DFT results

| Formula | Space group | Method | Result |
|---|---|---|---|
| Sc2Sn3N4 | P-3m1 | r2SCAN | unit cell volume (9 atoms) 131.9 Å³; volume per atom 14.65 Å³ |
| monoclinic Au₂In₂SnBi | No. 8 | HSE06 | unit cell volume (12 atoms) 306.3 Å³ |